Calculated properties

* Ba2NiO4 (space group I4/mmm): r2SCAN+U interband ε2 averaged over 800–2500 nm 4.7